Task: estimate the r2SCAN result for Fe$_3$RuN (space group No. 221).
Answer: maximum atomic magnetic moment μ$_{max}$ 2.74 μ_B, magnetization 2.13 T, magnitude of the spin polarization at the Fermi level 72 % and energetic preference for ferromagnetism over the lowest-lying alternative ordering 40 meV per magnetic atom

Task: estimate the HSE06 result for CsLiHg2S3 (space group P2221).
Answer: calculated minimum vertical gap between the valence and conduction bands 1.72 eV

Q: What does r2SCAN give for Ra$_2$ThSbO$_6$ (space group No. 148)?
A: The density ρ is 8.60 g/cm³, the energy above the lowest-energy combination of other phases is 89 meV/atom and the atomization energy per atom is 5.68 eV atom⁻¹.

Q: What does PBEsol give for ScGaAlN$_3$ (space group No. 107) (+1.5% [110]/[001] shear strain)?
A: The directional harmonic mean hole mass ⟨1/m$_h$*⟩⁻¹ is 0.312 m_e, the energy difference ΔE with respect to the unstrained lattice is 1.338 meV/atom and the σ$_{shear}$ is 2.925 GPa.